chalcopyrite BeSiAs2
functional: Boltzmann equation in r²SCAN+rVV10
wave-like tunneling fraction of the lattice thermal conductivity at 300 K from the Boltzmann transport equation with r2SCAN: 0.34 %
ratio of largest to smallest principal lattice thermal conductivity at 300 K from the phonon Boltzmann equation at the r²SCAN level: 1.02
lowest principal lattice thermal conductivity at 300 K from the phonon Boltzmann equation with r2SCAN force constants: 126.68 W m-1 K-1
mean relative phonon linewidth at 300 K (BTE, r2SCAN): 0.20 %
r²SCAN+rVV10 κ_l,avg at T = 300 K: 127.6 W m-1 K-1